Calculated properties

1. Mg2BeZn2Te5 (space group I-4m2): r2SCAN volume of the conventional unit cell (Z = 2) 585.1 Å³, volume per atom 29.25 Å³
2. La5Bi3Br (space group P63/mcm): PBE volume of the unit cell (18 atoms) 575.6 Å³
3. Nb3Bi (space group Pm-3n): PET-OMAD-S (machine-learned potential) unit-cell volume (8 atoms) 149.7 Å³
4. Pb2Ge3 (space group R-3m): LDA unit cell volume (hexagonal axes) 840.3 Å³, number of atoms in the cell 30
5. zincblende GaN (space group F-43m): r²SCAN+rVV10 conventional cell volume (Z = 4) 90.40 Å³
6. CdBe3Te4 (space group P-4m2): r2SCAN cell volume V (8 atoms) 204.0 Å³, volume per atom 25.50 Å³
7. PtSbSe (space group P3m1): r2SCAN unit cell volume 66.15 Å³, number of formula units Z 1
8. HfZrNb2Ge2 (space group I4mm): r²SCAN+SOC cell volume 220.9 Å³, number of formula units Z 2
9. Zr2Ti2Hg (space group Cmmm): PBEsol cell volume 388.8 Å³, number of formula units Z 4
10. MgY2SiO6 (space group R-3): MACE-MPA-0 (machine-learned potential) conventional cell volume (hexagonal axes) 318.4 Å³, number of atoms in the cell 30
11. KTl2GaF6 (space group Fm-3m): r2SCAN unit-cell volume (40 atoms) 676.8 Å³
12. Na3AgS2 (space group Ibam): PBE volume of the conventional unit cell (24 atoms) 570.2 Å³
13. LaPdHgGa2 (space group F222): PET-OMat-S (machine-learned potential) unit cell volume 430.0 Å³, number of atoms in the cell 20
14. β-tin Si (space group I41/amd): MACE-MPA-0 (machine-learned potential) volume of the unit cell 60.71 Å³, number of atoms in the cell 4, volume per atom 15.18 Å³
15. Cd4MgZn3Se3Te5 (space group Pm): PET-OMat-S (machine-learned potential) conventional cell volume (16 atoms) 494.6 Å³, volume per atom 30.92 Å³
16. Mo: r2SCAN volume of the unit cell 31.28 Å³, number of atoms in the cell 2
17. TiCr2O6 (space group P42/mnm): PBE+U volume of the unit cell (18 atoms) 184.3 Å³
18. dolomite-type MgB2SnO6: SevenNet-l3i5 (machine-learned potential) volume of the unit cell (hexagonal axes, 30 atoms) 298.7 Å³
19. Y2Pd3Ga4 (space group Cmce): r2SCAN conventional cell volume 648.4 Å³, number of formula units Z 4
20. Ba2Ta2O7 (space group I4/mmm): r²SCAN+rVV10 cell volume V (22 atoms) 338.4 Å³
21. Co2Pd2GaSb (space group P-6m2): PBEsol unit cell volume (Z = 1) 82.70 Å³
22. InGaBAs3 (space group Cm): PBEsol conventional cell volume 249.0 Å³, number of atoms in the cell 12
23. ScTiNi2Pd4 (space group P-4m2): PBEsol unit-cell volume 111.0 Å³, number of formula units Z 1, volume per atom 13.87 Å³
24. Rb2Al2H3 (space group C2/m): r2SCAN unit cell volume (Z = 4) 631.7 Å³
25. Hf4AlC2Se (space group P-6m2): GAM unit cell volume 127.9 Å³, number of formula units Z 1, volume per atom 15.99 Å³
26. alpha-Ta5Si3 (space group I4/mcm): r²SCAN+D3 volume of the conventional unit cell (32 atoms) 498.9 Å³
27. SrRuFeGe2 (space group F222): r2SCAN conventional cell volume 374.8 Å³, number of atoms in the cell 20
28. RbK2Ni2F7 (space group I4/mmm): r²SCAN+U volume of the unit cell (Z = 2) 346.6 Å³
29. Pb6C5Ge (space group P31m): LDA unit cell volume (Z = 1) 241.8 Å³, volume per atom 20.15 Å³
30. ZrIn3 (space group Pm-3m): r2SCAN conventional cell volume 89.64 Å³, number of formula units Z 1
31. Li2TlAsO4 (space group I-42m): r2SCAN conventional cell volume (Z = 2) 213.3 Å³
32. Ti2V3S4Se6 (space group P3m1): r²SCAN+rVV10 conventional cell volume (15 atoms) 299.8 Å³, volume per atom 19.99 Å³